DFT results

B20 RhSn | DFT (r2SCAN) | ΔH_f: -0.5 eV/atom
InAl5Sb6 in P3m1 | hybrid DFT (HSE06) | calculated energy gap: 1.2 eV
BaNi₆As₂ in P4/mmm | DFT (r2SCAN) | fractional change in magnetic moment per fractional change in volume: 0.36 | bulk modulus: 90.5 GPa
MgSO₄ in I-4, uniaxial strain ∥ [001]: +1%, transverse dimensions constant | DFT (PBEsol) | calculated E_g (direct): 5.640 eV